First-principles data

BeZn4S5 (space group I-4m2) by PET-OMAD-S (machine-learned potential) -> conventional cell volume (20 atoms) 362.9 Å³
bronze-phase titanium dioxide by MACE-MPA-0 (machine-learned potential) -> conventional cell volume 295.3 Å³, number of atoms in the cell 24
Sn2PtSe2S4 (space group Cm) by HSE06+D3 -> conventional cell volume 415.6 Å³, number of formula units Z 2, volume per atom 23.09 Å³
Mn (space group Pm-3n) by HSE06 -> unit cell volume (8 atoms) 82.02 Å³
HfMnRh2 (space group P4/mmm) by r²SCAN -> unit cell volume 62.28 Å³, number of atoms in the cell 4
rhombohedral thallium bismuth sulfide (TlBiS₂) (space group R3̄m, rhombohedral) by r²SCAN -> cell volume (hexagonal axes, 12 atoms) 327.8 Å³
monoclinic Al₄N₃P (space group Pm, monoclinic) by HSE06 -> unit cell volume 99.49 Å³, number of atoms in the cell 8
hexagonal V₅BSi₃ (space group P6₃/mcm, hexagonal) by GGA-PBE -> conventional cell volume (18 atoms) 218.0 Å³
tetragonal ZrCuAg₂ (space group I4̄m2, tetragonal) by r²SCAN -> conventional cell volume 135.8 Å³, number of atoms in the cell 8
trigonal lithium hexafluorogermanate (Li₂GeF₆) (space group P3̄1m, trigonal) by r²SCAN -> unit cell volume (Z = 1) 86.59 Å³
orthorhombic ZrMoCr (space group Imma, orthorhombic) by r²SCAN -> unit cell volume 206.2 Å³, number of atoms in the cell 12
cubic Sr2NiWO6 (space group Fm-3m) by SCAN -> unit cell volume (Z = 4) 487.9 Å³
monoclinic YSc₆N₇ (space group C2/m, monoclinic) by GGA-PBEsol -> unit-cell volume (28 atoms) 326.0 Å³
half-Heusler NiMnSb (space group F4̄3m, cubic) by GGA-PBEsol -> unit-cell volume 197.1 Å³, number of atoms in the cell 12
rhombohedral ordered InAs₀.₈Sb₀.₂ (space group R3m, rhombohedral) by GFN1-xTB (tight binding) -> cell volume (hexagonal axes) 881.9 Å³, number of atoms in the cell 30, volume per atom 29.40 Å³
rhombohedral RuIr₃ (space group R3̄m, rhombohedral) by r²SCAN -> volume of the conventional unit cell (hexagonal axes) 168.4 Å³, number of formula units Z 3